Calculated properties

Ba2HfWO6 (Fm-3m) was studied in r2SCAN, where its formation energy per atom equals -3.11 eV/atom. Ta3NbC4 (Cmmm) was studied in PBEsol, where its formation energy per atom equals -0.67 eV/atom. Within r²SCAN+rVV10, NiCrO3 (R-3) is found to have a formation energy per atom of -1.81 eV/atom. KZn4Sb3O12 (R3) was studied in r2SCAN, where its formation energy per atom equals -1.68 eV/atom. KHTeO4 (C2/c) was studied in r2SCAN, where its formation energy per atom equals -1.35 eV/atom. NaLaZnWO6 (C2/m) was studied in r2SCAN, where its formation energy per atom equals -2.60 eV/atom. ReGa2Ge (P4_2/mnm) was studied in PBE, where its formation energy per atom equals -0.07 eV/atom. Within r²SCAN+D4, Li2Ag4(CO3)3 (P1) is found to have a formation energy per atom of -1.23 eV/atom.